{"formula": "HfSeTa", "sg": "P4/nmm", "case": "spin-orbit: if heavy", "xc": "the Boltzmann equation for a metal (r²SCAN, scaled by Ziman's formula, with PBEsol's spin-orbit correction)", "Ziman resistivity ρ_e-ph at T = 77 K (r²SCAN plus SOC correction, if any) [μΩ cm]": 12.16}